Simulation summary

Calculations on Sc on the In site in ScInS2 [R-3m] (in the growth that favours it most) with r²SCAN with HSE06 band edges (remark: further charges may be stable) yield a ΔE_f(q = +2) with the Fermi energy at the VBM of 0.91 eV and a ΔE_f(q = 0) with the Fermi energy at the VBM of 1.79 eV.
With r²SCAN+rVV10 with HSE06 band edges, we obtain for a Mo vacancy in W2MoSe6 [P-6m2] (in the growth that favours it most) a ΔE_f(q = +2) with the Fermi energy at the VBM of 4.07 eV, a ΔE_f(q = +1) with the Fermi energy at the VBM of 3.59 eV, a ΔE_f(q = 0) with the Fermi energy at the VBM of 3.67 eV, a ΔE_f(q = -1) with the Fermi energy at the VBM of 4.06 eV, a ΔE_f(q = -2) with the Fermi energy at the VBM of 4.94 eV and a ΔE_f(q = -3) with the Fermi energy at the VBM of 5.95 eV.
Calculations on a Sb substitutional on Se in zirconium triselenide [P2_1/m] (site 2e at 0.61 0.25 0.83, in the growth that favours it most) with r²SCAN+rVV10 with HSE06 band edges yield a ΔE_f(q = +3) with the Fermi energy at the VBM of 1.14 eV, a ΔE_f(q = +2) with the Fermi energy at the VBM of 1.16 eV, a ΔE_f(q = +1) with the Fermi energy at the VBM of 1.30 eV, a ΔE_f(q = 0) with the Fermi energy at the VBM of 1.60 eV and a ΔE_f(q = -1) with the Fermi energy at the VBM of 2.32 eV.
With r²SCAN with HSE06 band edges, we obtain for Te on Sb's site in DyPtSb [F-43m] (in the growth that favours it most) a ΔE_f(q = +1) with the Fermi energy at the VBM of 0.34 eV and a ΔE_f(q = 0) with the Fermi energy at the VBM of 1.11 eV.
Calculations on a Zn vacancy in CdZnS2 [Pna2_1] (in the growth that favours it most) with r²SCAN with HSE06 band edges yield a ΔE_f(q = +4) with the Fermi energy at the VBM of 1.46 eV, a ΔE_f(q = +2) with the Fermi energy at the VBM of 1.08 eV, a ΔE_f(q = +1) with the Fermi energy at the VBM of 2.01 eV, a ΔE_f(q = 0) with the Fermi energy at the VBM of 2.50 eV, a ΔE_f(q = -1) with the Fermi energy at the VBM of 3.23 eV and a ΔE_f(q = -2) with the Fermi energy at the VBM of 4.50 eV.
With r²SCAN+rVV10 with HSE06 band edges, we obtain for a H interstitial defect in InGeTe3 [P-31m] (in the growth that favours it most) a ΔE_f(q = +1) with the Fermi energy at the VBM of 0.79 eV and a ΔE_f(q = -1) with the Fermi energy at the VBM of 2.57 eV.
Calculations on a Si substitutional on Ga in half-Heusler TaPtGa (in the growth that favours it most) with r²SCAN with HSE06 band edges (remark: further charges may be stable) yield a ΔE_f(q = +1) with the Fermi energy at the VBM of -0.66 eV and a ΔE_f(q = 0) with the Fermi energy at the VBM of 0.97 eV.
With r²SCAN with HSE06 band edges, we obtain for a Pr substitutional on Y in KBaYSi2O7 [P2_1/c] (in the growth that favours it most) a ΔE_f(q = +1) with the Fermi energy at the VBM of -0.71 eV and a ΔE_f(q = 0) with the Fermi energy at the VBM of 0.18 eV.
Calculations on Cu vacancy in Cs2Ba3Cu2Sb2S10 [C2/m] (in the growth that favours it most) with r²SCAN+rVV10 with HSE06 band edges (remark: further charges may be stable; From another starting structure this defect rearranged the whole cell, so a lower form exists, its energies are upper limits, and its levels may be wrong) yield a ΔE_f(q = +1) with the Fermi energy at the VBM of 0.61 eV and a ΔE_f(q = -1) with the Fermi energy at the VBM of 0.97 eV.
Calculations on B on Al's site in Al7BN8 [Cm] (site 2a at 0.52 0 0.0, in the growth that favours it most) with r²SCAN with HSE06 band edges (remark: further charges may be stable) yield a ΔE_f(q = +2) with the Fermi energy at the VBM of 0.39 eV, a ΔE_f(q = +1) with the Fermi energy at the VBM of 0.39 eV and a ΔE_f(q = 0) with the Fermi energy at the VBM of 1.43 eV.
Calculations on an As substitutional on Si in MgSi2B12 [Pnma] (site 4c at 0.42 0.25 0.1, in the growth that favours it most) with r²SCAN with HSE06 band edges yield a ΔE_f(q = +1) with the Fermi energy at the VBM of -0.71 eV and a ΔE_f(q = 0) with the Fermi energy at the VBM of 1.84 eV.
With r²SCAN+rVV10 with HSE06 band edges, we obtain for Si on Al's site in CdAlSbS [R3m] (in the growth that favours it most) a ΔE_f(q = +1) with the Fermi energy at the VBM of 0.19 eV and a ΔE_f(q = 0) with the Fermi energy at the VBM of 1.22 eV.
Calculations on a H interstitial defect in orthorhombic germanium monosulfide [Pnma] (in the growth that favours it most) with r²SCAN+rVV10 with HSE06 band edges (remark: further charges may be stable) yield a ΔE_f(q = +1) with the Fermi energy at the VBM of 0.56 eV and a ΔE_f(q = -1) with the Fermi energy at the VBM of 2.60 eV.
With r²SCAN with HSE06 band edges, we obtain for a Bi vacancy in Bi7Ta3O18 [P1] (site 1a at 0.9 0.7 0.41, in the growth that favours it most) a ΔE_f(q = +2) with the Fermi energy at the VBM of 2.25 eV, a ΔE_f(q = +1) with the Fermi energy at the VBM of 2.84 eV and a ΔE_f(q = -3) with the Fermi energy at the VBM of 6.41 eV.
Calculations on a Si vacancy in Ho2Si4CN6 [P2_1/c] (site 4e at 0.18 0.23 0.66, in the growth that favours it most) with r²SCAN with HSE06 band edges (remark: further charges may be stable) yield a ΔE_f(q = +4) with the Fermi energy at the VBM of 0.97 eV, a ΔE_f(q = +3) with the Fermi energy at the VBM of 1.66 eV, a ΔE_f(q = +2) with the Fermi energy at the VBM of 2.21 eV, a ΔE_f(q = +1) with the Fermi energy at the VBM of 4.93 eV, a ΔE_f(q = -1) with the Fermi energy at the VBM of 10.05 eV and a ΔE_f(q = -2) with the Fermi energy at the VBM of 11.84 eV.
With r²SCAN with HSE06 band edges, we obtain for Te on As's site in PtSi3As2 [P1] (site 1a at 0.44 0.69 0.31, in the growth that favours it most) (remark: further charges may be stable) a ΔE_f(q = +1) with the Fermi energy at the VBM of 0.42 eV and a ΔE_f(q = 0) with the Fermi energy at the VBM of 1.17 eV.
Calculations on a Mg substitutional on Al in AuAlSe2 [Ibam] (in the growth that favours it most) with r²SCAN+rVV10 with HSE06 band edges yield a ΔE_f(q = 0) with the Fermi energy at the VBM of 0.82 eV and a ΔE_f(q = -1) with the Fermi energy at the VBM of 0.89 eV.
With r²SCAN with HSE06 band edges, we obtain for a Si vacancy in orthorhombic barium orthosilicate (in the growth that favours it most) (remark: further charges may be stable) a ΔE_f(q = +3) with the Fermi energy at the VBM of -1.42 eV, a ΔE_f(q = +2) with the Fermi energy at the VBM of -0.85 eV, a ΔE_f(q = +1) with the Fermi energy at the VBM of 0.93 eV, a ΔE_f(q = 0) with the Fermi energy at the VBM of 3.00 eV, a ΔE_f(q = -1) with the Fermi energy at the VBM of 5.85 eV and a ΔE_f(q = -2) with the Fermi energy at the VBM of 8.57 eV.
Calculations on a Se vacancy in skippenite (Bi2TeSe2) [R-3m] (in the growth that favours it most) with r²SCAN+rVV10 with HSE06 band edges yield a ΔE_f(q = +2) with the Fermi energy at the VBM of -0.52 eV, a ΔE_f(q = +1) with the Fermi energy at the VBM of 0.40 eV and a ΔE_f(q = 0) with the Fermi energy at the VBM of 1.11 eV.
Calculations on Te on the Se site in BaCuScTe2Se [Cmcm] (in the growth that favours it most) with r²SCAN+rVV10 with HSE06 band edges yield a ΔE_f(q = 0) with the Fermi energy at the VBM of 0.02 eV.
Calculations on a Co substitutional on Cd in Cd4TeSe3 [P-43m] (in the growth that favours it most) with r²SCAN+rVV10 with HSE06 band edges yield a ΔE_f(q = +2) with the Fermi energy at the VBM of 1.17 eV, a ΔE_f(q = +1) with the Fermi energy at the VBM of 0.52 eV, a ΔE_f(q = 0) with the Fermi energy at the VBM of 0.35 eV and a ΔE_f(q = -1) with the Fermi energy at the VBM of 2.18 eV.
With r²SCAN with HSE06 band edges, we obtain for interstitial H in Cu2AlBS4 [I-4] (in the growth that favours it most) a ΔE_f(q = +1) with the Fermi energy at the VBM of 0.90 eV, a ΔE_f(q = 0) with the Fermi energy at the VBM of 2.20 eV and a ΔE_f(q = -1) with the Fermi energy at the VBM of 3.28 eV.
With r²SCAN with HSE06 band edges, we obtain for a native Ca interstitial in Ca2TiO4 [Pnma] (in the growth that favours it most) (remark: further charges may be stable) a ΔE_f(q = +2) with the Fermi energy at the VBM of -6.11 eV, a ΔE_f(q = +1) with the Fermi energy at the VBM of -1.60 eV and a ΔE_f(q = 0) with the Fermi energy at the VBM of 3.65 eV.
With r²SCAN+rVV10 with HSE06 band edges, we obtain for Bi on the Sb site in Sr2MgBiSb [Cmc2_1] (in the growth that favours it most) a ΔE_f(q = 0) with the Fermi energy at the VBM of 0.08 eV.